HSE06 run on tetragonal Co4Si (space group No. 87) finished: cell volume V (Z = 2) = 114.4 Å³
r²SCAN run on trigonal K6OTe2 (space group No. 164) finished: unit-cell volume = 294.4 Å³, number of atoms in the cell = 9
PBEsol run on La4O2TeS3 (space group Cm) finished: volume of the conventional unit cell (Z = 2) = 463.4 Å³
r²SCAN run on fluorite-type magnesium hydride finished: unit cell volume = 104.7 Å³, number of formula units Z = 4